DFT results

[PBEsol] VWSi (space group F-43m, #216): cell volume V (12 atoms) = 199.9 Å³, volume per atom = 16.66 Å³
[PBEsol] ordered HfTe0.25Se0.75 (space group C2, #5): cell volume V = 317.2 Å³, number of atoms in the cell = 16
[r²SCAN] rhombohedral antimony (space group R-3m, #166): cell volume V (hexagonal axes) = 189.0 Å³, number of atoms in the cell = 6, volume per atom = 31.49 Å³
[HSE06] WCuPtNi (space group I-4m2, #119): cell volume V (8 atoms) = 105.2 Å³
[optB86b-vdW] LuAl (space group Pm-3m, #221): cell volume V = 42.39 Å³, number of atoms in the cell = 2
[r²SCAN] Th2Be2C (space group R-3m, #166): cell volume V (hexagonal axes, 15 atoms) = 275.7 Å³
[AM05] C40 CrSi2 (space group P6222): cell volume V = 103.7 Å³, number of atoms in the cell = 9
[r²SCAN] Er4Cu(PO3)(C2O4)2(HPO3)3·8H2O (space group P1, #1): cell volume V (60 atoms) = 606.0 Å³
[EAM (force field)] PtPd3 (space group R-3m, #166): cell volume V (hexagonal axes) = 176.2 Å³, number of formula units Z = 3
[r2SCAN+rVV10] Cm(NO3)(SO4)·3H2O (space group P21/m, #11): cell volume V (38 atoms) = 373.5 Å³
[r²SCAN] RuPt7 (space group Fm-3m, #225): cell volume V (32 atoms) = 485.8 Å³
[PET-OMat-S (machine-learned potential)] RbSrAs (space group P4/nmm, #129): cell volume V (Z = 2) = 243.5 Å³
[r2SCAN+U] NaBaFeIrO6 (space group R3, #146): cell volume V (hexagonal axes) = 367.5 Å³, number of atoms in the cell = 30
[PW91] KAsO2 (space group Pbcm): cell volume V (Z = 4) = 311.0 Å³, volume per atom = 19.44 Å³
[SevenNet-l3i5 (machine-learned potential)] Ru3Pt2Ni (space group Cm, #8): cell volume V (12 atoms) = 169.2 Å³, volume per atom = 14.10 Å³
[r2SCAN+U] TiW2O5(PO4)2 (space group P21): cell volume V (36 atoms) = 487.8 Å³
[PBEsol] Ag2Ru5 (space group I4/mmm, #139): cell volume V = 200.0 Å³, number of atoms in the cell = 14
[r2SCAN+rVV10] NaAgIn2Se4 (space group P2/c, #13): cell volume V = 365.0 Å³, number of atoms in the cell = 16, volume per atom = 22.81 Å³
[MACE-MPA-0 (machine-learned potential)] Pb4SnS3Te2 (space group I4mm, #107): cell volume V (Z = 2) = 605.4 Å³, volume per atom = 30.27 Å³
[r2SCAN+D3(BJ)] tin (space group P63/mmc, #194): cell volume V = 278.7 Å³, number of atoms in the cell = 8
[PET-OMat-S+D3(BJ) (machine-learned potential)] Au3NbSe3Te (space group R3m, #160): cell volume V (hexagonal axes) = 658.7 Å³, number of formula units Z = 3
[r²SCAN] Y6Te5Se (space group C2/m, #12): cell volume V (Z = 2) = 686.4 Å³
[r²SCAN] MnAu4 (space group P-3m1): cell volume V (Z = 1) = 86.05 Å³, volume per atom = 17.21 Å³
[rev-vdW-DF2] BiSb3Se2S4 (space group Pm, #6): cell volume V = 514.7 Å³, number of atoms in the cell = 20
[r²SCAN] RbTaSe2 (space group P-6m2, #187): cell volume V = 95.09 Å³, number of formula units Z = 1
[LDA] ZrRhNiZn (space group F-43m): cell volume V = 226.2 Å³, number of atoms in the cell = 16
[r2SCAN+U+rVV10] K2NiMnCl6 (space group P4/mbm): cell volume V (Z = 2) = 461.6 Å³, volume per atom = 23.08 Å³
[N12] cuprous oxide (space group Pn-3m, #224): cell volume V (Z = 2) = 76.90 Å³
[BEEF-vdW] Hf3Co2Pd2Si5 (space group Pmm2): cell volume V (Z = 1) = 200.7 Å³
[PET-MAD-S 1.6 (machine-learned potential)] TaVO5 (space group C2/m): cell volume V = 440.6 Å³, number of atoms in the cell = 28
[r²SCAN] calcium indate (space group R-3m, #166): cell volume V (hexagonal axes) = 310.4 Å³, number of atoms in the cell = 21
[HSE06] SrGaF5 (space group C2/c): cell volume V (28 atoms) = 441.4 Å³